- ScAl3Ge3 (R-3): r2SCAN average QTAIM atomic volume of Sc 11.9 Å^3, average QTAIM atomic volume of Al 8.8 Å^3, average QTAIM atomic volume of Ge 34.9 Å^3
- Ti2Ru3Al (P4/mmm): MS2 formation energy per atom -0.81 eV atom⁻¹
- Fe5Si2B (I4/mcm): r2SCAN crystallographic density D_x 6.85 g/cm³, ΔE vs. competing phases 45 meV/atom, cohesive energy E_c 5.08 eV atom⁻¹, DOS at the Fermi level 0.71 per eV per atom
- Al2Si2O7 (C2/m, no. 12): r2SCAN+D3(BJ) lowest Γ-point phonon frequency excluding acoustic modes (imaginary reported as negative) 45.84 cm^-1, direction-averaged optical dielectric constant 2.890, directionally averaged long-wavelength refractive index 1.700 [measured: Al2Si2O7 (high-pressure phase): refractive index = 1.757 (at 589 nm, mean index, synthesised above about 100 kbar, possible OH content)]
- Zr2Zn3 (Cmcm): r2SCAN calculated energy gap 0.00 eV
- Sr2CaBiN (P4/mmm, no. 123): r2SCAN+rVV10 hydrostatic pressure coefficient of the energy gap -15.8 meV/GPa, calculated band gap volume deformation potential 0.83 eV, calculated a_V (lowest direct gap) 0.83 eV, bulk modulus 52.7 GPa
- MgPtO3 (R-3), temperature: 300: Boltzmann equation in r2SCAN average lattice thermal conductivity at 300 K from the Boltzmann transport equation with r2SCAN 21.06 W/mK, r2SCAN phonon thermal conductivity κ_ph in the direction of poorest heat conduction at 300 K 13.7 W/mK, ratio of maximum to minimum directional lattice thermal conductivity at 300 K from the Boltzmann transport equation with the r2SCAN functional 1.80, average phonon broadening relative to mode frequency at 300 K from the BTE with the r2SCAN functional 0.84 %, relative coherence contribution to the lattice thermal conductivity at 300 K (BTE, r2SCAN) 0.98 %
- SrZn3Al2 (P6/mmm): r2SCAN formation energy per atom -0.19 eV atom⁻¹
- MnGeF6 (P21/c, no. 14): HSE06 magnitude of the largest Mn magnetic moment within atomic spheres 4.30 μB
- BaCaBe2(BO3)2F2 (P-3c1): r2SCAN m_n* parallel to the (001) plane 0.62 m_0, m_e*[001] 0.53 m_0
- TbMn6Ge6 (P6/mmm, no. 191): r2SCAN 5d-projected local density of states at the Fermi level per eV per terbium atom 0.25, 3d-projected local density of states at the Fermi level per eV per manganese atom 0.39, 4s-projected local density of states at the Fermi level per eV per germanium atom 0.008, 4p-projected local density of states at the Fermi level per eV per germanium atom 0.10
- CuAlZrS4 (Imma): HSE06 + SOC thermoelectric power of the undoped crystal at 600 K with density-of-states scattering -684 μV K⁻¹, thermoelectric power of the undoped crystal at 900 K with density-of-states scattering -462 μV K⁻¹
- Ga2AmSe4 (Cccm, no. 66): r2SCAN+rVV10 cohesive energy E_c 3.90 eV atom⁻¹, crystallographic density D_x 6.48 g/cm³, formation energy E_f calculated with spin–orbit coupling (SOC) -1.082 eV atom⁻¹
- Ca5Ga3 (I4/mcm), (101) surface, ending in half a plane of Ca over Ga, Ca and Ca: r2SCAN WF 3.06 eV
- neptunium(III) fluoride (P63/mmc, no. 194): r2SCAN+U Np spin moment magnitude (with SOC) 3.40 μB, net μ_spin (SOC) 3.88 μB per formula unit
- Ca2Sn3O8(001) slab (C2/m, no. 12), O termination above O and 2 Sn and, on the other side, Ca termination above 2 O: r2SCAN mean specific surface energy 1.25 J/m², E − E_VBM of occupied surface states 0.70 eV, onset of empty surface states below the bulk CB edge 0.30 eV, mean tensile surface stress τ (in-plane average) 0.8 N/m
- La3Mg4Si4 (Immm, no. 71): r2SCAN 5d-projected local density of states at the Fermi level per eV per lanthanum atom 1.06, 4f-projected local density of states at the Fermi level per eV per lanthanum atom 0.072, 3p-projected local density of states at the Fermi level per eV per silicon atom 0.14
- In2IrO6 (P42/mnm), (100) surface, ending in O over 2 O: r2SCAN surface energy γ 1.22 J/m²
- CuPtPS2 (Cmc21, no. 36): HSE06 + SOC relaxation-time-normalized electrical conductivity of the undoped crystal parallel to the a axis at 600 K 0.0086 ×10¹⁸ per Ω m s, relaxation-time-normalized electrical conductivity of the undoped crystal parallel to the a axis at 900 K 0.18 ×10¹⁸ per Ω m s, b-axis electrical conductivity per relaxation time σ/τ of the undoped material at 600 K 0.0038 ×10¹⁸ per Ω m s, b-axis electrical conductivity per relaxation time σ/τ of the undoped material at 900 K 0.076 ×10¹⁸ per Ω m s, undoped electrical conductivity over relaxation time along the c axis at 600 K 0.0039 ×10¹⁸ per Ω m s, undoped electrical conductivity over relaxation time along the c axis at 900 K 0.075 ×10¹⁸ per Ω m s
- K2LiAlP2 (Ibam, no. 72), antisite lithium on the aluminum sublattice (LiAl): HSE06 (remark: further charges may be stable) (2−/−) CTL above the VBM 0.78 eV, (2−/−) CTL below the CBM 1.86 eV
- CuCrS2 (P3m1): r2SCAN shifted to the HSE06 gap n_o(589 nm) 4.97, index of refraction for c-polarized light (589 nm) 4.47
- Rb2NpI2Br4 (I4/mmm, no. 139): r2SCAN+U mean energy of the filled iodine 5p states measured from the valence band edge -0.90 eV, per-atom electron population of the occupied Br(4p) states 5.4, mean energy of the filled bromine 4p states measured from the valence band edge -1.51 eV
- PmTb3N4 (P2/c): HSE06 (remark: 4f levels left out) calculated energy gap 0.74 eV
- Ni6Pd5Pt (Immm, no. 71): r2SCAN formation energy per atom 0.01 eV atom⁻¹